| Crystal | Symmetry | Theory | Width of the transparency window above the lowest plasmon [eV] | Energy width of the hyperbolic regime [eV] | Chroma in the L*a*b* color space | Lightness index L* | a* | b* value |
|---|---|---|---|---|---|---|---|---|
| LiHf2ZrN4 | P4/mmm | DFT (r2SCAN) | 0.64 | 0.00 | 24 | 39 | -8 | -23 |
| KSr2Ta3O9 | #123 | DFT (r2SCAN) | 2.94 | 0.00 | 77 | 47 | 64 | 43 |